Computed values

## NiAs-type TiSe in P63/mmc
r2SCAN meta-GGA results
conventional cell volume (4 atoms): 68.75 Å³
volume per atom: 17.19 Å³

## Chevrel-phase SrMo6S8
r2SCAN meta-GGA results
cell volume (hexagonal axes): 873.5 Å³
number of atoms in the cell: 45

## YTiNi4Ga2 in P-6m2
GGA-PBEsol results
unit cell volume (Z = 1): 114.5 Å³

## La12PtBi6Se5 in C2/m, #12
r2SCAN+rVV10 results
unit-cell volume (Z = 2): 1544 Å³

## TiPdGe in Pnma
PET-OMat-S (machine-learned potential) results
unit cell volume (12 atoms): 189.2 Å³

## Ga2AlN3 in Imm2, #44
r2SCAN meta-GGA results
unit-cell volume: 132.8 Å³
number of formula units Z: 2

## Cu2MnAl Heusler alloy
SCAN results
cell volume (Z = 4): 202.1 Å³

## CsMgScTe3 in Cmcm, #63
r2SCAN+rVV10 results
unit cell volume (24 atoms): 838.6 Å³
volume per atom: 34.94 Å³

## Ag18PdN6Se5O18 in P1, #1
r2SCAN meta-GGA results
cell volume V: 705.6 Å³
number of formula units Z: 1

## HfFeB in P-62m, #189
optB88-vdW results
volume of the conventional unit cell (9 atoms): 106.6 Å³
volume per atom: 11.85 Å³

## NiAuPb2 in P-3m1
HSE06 hybrid DFT results
volume of the unit cell: 86.92 Å³
number of atoms in the cell: 4

## Fe3N in P6_322, #182
GGA-PBEsol results
unit cell volume: 77.35 Å³
number of formula units Z: 2
volume per atom: 9.668 Å³

## Sc2SeS2 in C2/m
r2SCAN+D4 results
volume of the unit cell (20 atoms): 439.4 Å³
volume per atom: 21.97 Å³

## K2BiNbO6 in Ima2
r2SCAN meta-GGA results
unit cell volume: 548.8 Å³
number of formula units Z: 4

## MoSeTe in Pm
PBE+D3(BJ) results
cell volume (Z = 4): 270.0 Å³

## In3GaTeSe3 in Cm, #8
PET-MAD-S 1.6+D3(BJ) (machine-learned potential) results
cell volume: 470.1 Å³
number of formula units Z: 2
volume per atom: 29.38 Å³

## V2P5O16 in P2/c, #13
r2SCAN meta-GGA results
volume of the conventional unit cell (46 atoms): 636.6 Å³
volume per atom: 13.84 Å³

## Na2PO3 in P-31m, #162
r2SCAN meta-GGA results
cell volume V (Z = 2): 143.0 Å³

## CaZrO2I2 in P4mm, #99
MACE-MPA-0+D3(BJ) (machine-learned potential) results
unit cell volume (6 atoms): 132.6 Å³

## CrB-type NiB
r2SCAN meta-GGA results
volume of the unit cell (Z = 4): 63.20 Å³

## CaAuP in Amm2, #38
DFT-LDA results
unit cell volume (Z = 2): 120.2 Å³
volume per atom: 20.03 Å³

## NbMo in Fd-3m, #227
HSE03 results
volume of the unit cell (Z = 8): 262.3 Å³
volume per atom: 16.39 Å³

## Rb2Pb2O3 in R-3m, #166
HSE06 hybrid DFT results
volume of the unit cell (hexagonal axes, Z = 3): 525.4 Å³
volume per atom: 25.02 Å³

## FePt2Ni in P4/mmm
GGA-PBE results
volume of the unit cell: 54.99 Å³
number of formula units Z: 1